We ran DFT-r2SCAN on CuBe2BS4 (Pmc2_1, no. 26) and found that its unit cell volume (32 atoms) is 456.3 Å³.
When SnGeO2 (P4mm, no. 99) is calculated with DFT (LDA), the unit cell volume is 59.46 Å³ and the number of formula units Z is 1.